With r2SCAN, we obtain for tetragonal Mg4Ga15Al intermetallic in P4/mmm, no. 123 a Fermi-level DOS projected onto Ga 4s orbitals (per eV per Ga atom) of 0.11, a Fermi-level DOS projected onto Ga 4p orbitals (per eV per Ga atom) of 0.29 and a Fermi-level DOS projected onto Al 3p orbitals (per eV per Al atom) of 0.23.
With r2SCAN, we obtain for monoclinic PdAu intermetallic in P2/m, no. 10 a Fermi-level DOS projected onto Pd 4d orbitals (per eV per Pd atom) of 0.88 and a Fermi-level DOS projected onto Au 5d orbitals (per eV per Au atom) of 0.15.
With r2SCAN, we obtain for tetragonal Y2Cu4Ga3Sn intermetallic in P-4m2, no. 115 a Fermi-level DOS projected onto Y 4d orbitals (per eV per Y atom) of 0.79, a Fermi-level DOS projected onto Cu 3d orbitals (per eV per Cu atom) of 0.12, a Fermi-level DOS projected onto Ga 4s orbitals (per eV per Ga atom) of 0.049, a Fermi-level DOS projected onto Ga 4p orbitals (per eV per Ga atom) of 0.42, a Fermi-level DOS projected onto Sn 5s orbitals (per eV per Sn atom) of 0.049 and a Fermi-level DOS projected onto Sn 5p orbitals (per eV per Sn atom) of 0.24.
Calculations on tetragonal Sr2Pt3AuAs4 (strontium platinum gold arsenide) in P-4m2, no. 115 with r2SCAN yield a Fermi-level DOS projected onto Sr 4d orbitals (per eV per Sr atom) of 0.18, a Fermi-level DOS projected onto Pt 5d orbitals (per eV per Pt atom) of 0.28, a Fermi-level DOS projected onto Au 5d orbitals (per eV per Au atom) of 0.12, a Fermi-level DOS projected onto As 4s orbitals (per eV per As atom) of 0.045 and a Fermi-level DOS projected onto As 4p orbitals (per eV per As atom) of 0.31.
With r2SCAN, we obtain for orthorhombic BaNiSi3 (barium nickel silicide) in Cmcm, no. 63 a Fermi-level DOS projected onto Ba 5d orbitals (per eV per Ba atom) of 0.20, a Fermi-level DOS projected onto Ni 3d orbitals (per eV per Ni atom) of 0.46 and a Fermi-level DOS projected onto Si 3p orbitals (per eV per Si atom) of 0.31.
With r2SCAN, we obtain for cubic ZrHg3 intermetallic in Pm-3m, no. 221 a Fermi-level DOS projected onto Zr 4d orbitals (per eV per Zr atom) of 2.40 and a Fermi-level DOS projected onto Hg 5d orbitals (per eV per Hg atom) of 0.037.
Calculations on tetragonal CuPdSrSbAs in P4/nmm, no. 129 with r2SCAN yield a Fermi-level DOS projected onto As 4p orbitals (per eV per As atom) of 0.35.
With r2SCAN, we obtain for CaZn2GaAl in Imm2 a Fermi-level DOS projected onto Ca 3d orbitals (per eV per Ca atom) of 0.37, a Fermi-level DOS projected onto Zn 3d orbitals (per eV per Zn atom) of 0.012, a Fermi-level DOS projected onto Ga 4s orbitals (per eV per Ga atom) of 0.024, a Fermi-level DOS projected onto Ga 4p orbitals (per eV per Ga atom) of 0.57 and a Fermi-level DOS projected onto Al 3p orbitals (per eV per Al atom) of 0.35.
Calculations on tetragonal Sc2PdGa intermetallic in P4/mmm, no. 123 with r2SCAN yield a Fermi-level DOS projected onto Sc 3d orbitals (per eV per Sc atom) of 0.56, a Fermi-level DOS projected onto Pd 4d orbitals (per eV per Pd atom) of 0.18, a Fermi-level DOS projected onto Ga 4s orbitals (per eV per Ga atom) of 0.034 and a Fermi-level DOS projected onto Ga 4p orbitals (per eV per Ga atom) of 0.28.
With r2SCAN, we obtain for C36 TaZn2 in P63/mmc a Fermi-level DOS projected onto Ta 5d orbitals (per eV per Ta atom) of 0.66 and a Fermi-level DOS projected onto Zn 3d orbitals (per eV per Zn atom) of 0.013.
Calculations on tetragonal Nb6VFe intermetallic in I4/mmm, no. 139 with r2SCAN yield a Fermi-level DOS projected onto Nb 4d orbitals (per eV per Nb atom) of 0.71, a Fermi-level DOS projected onto V 3d orbitals (per eV per V atom) of 0.97 and a Fermi-level DOS projected onto Fe 3d orbitals (per eV per Fe atom) of 0.62.
With r2SCAN, we obtain for hexagonal Mg2RhSi3 (magnesium rhodium silicide) in P63/mmc, no. 194 a Fermi-level DOS projected onto Rh 4d orbitals (per eV per Rh atom) of 0.34 and a Fermi-level DOS projected onto Si 3p orbitals (per eV per Si atom) of 0.15.
Calculations on orthorhombic Zn4Ga5Al2 intermetallic in Immm, no. 71 with r2SCAN yield a Fermi-level DOS projected onto Zn 3d orbitals (per eV per Zn atom) of 0.008, a Fermi-level DOS projected onto Ga 4s orbitals (per eV per Ga atom) of 0.080, a Fermi-level DOS projected onto Ga 4p orbitals (per eV per Ga atom) of 0.30 and a Fermi-level DOS projected onto Al 3p orbitals (per eV per Al atom) of 0.20.
With r2SCAN, we obtain for monoclinic Ag5AsO6 in C2/m, no. 12 a Fermi-level DOS projected onto Ag 4d orbitals (per eV per Ag atom) of 0.40, a Fermi-level DOS projected onto As 4s orbitals (per eV per As atom) of 0.003, a Fermi-level DOS projected onto As 4p orbitals (per eV per As atom) of 0.010 and a Fermi-level DOS projected onto O 2p orbitals (per eV per O atom) of 0.48.
With r2SCAN, we obtain for orthorhombic Co2ScCP in Cmcm, no. 63 a Fermi-level DOS projected onto Sc 3d orbitals (per eV per Sc atom) of 0.70, a Fermi-level DOS projected onto Co 3d orbitals (per eV per Co atom) of 0.99, a Fermi-level DOS projected onto C 2p orbitals (per eV per C atom) of 0.40 and a Fermi-level DOS projected onto P 3p orbitals (per eV per P atom) of 0.19.
With r2SCAN, we obtain for orthorhombic MoPd4Pt3 intermetallic in Pmmn, no. 59 a Fermi-level DOS projected onto Mo 4d orbitals (per eV per Mo atom) of 1.15, a Fermi-level DOS projected onto Pd 4d orbitals (per eV per Pd atom) of 0.81 and a Fermi-level DOS projected onto Pt 5d orbitals (per eV per Pt atom) of 0.64.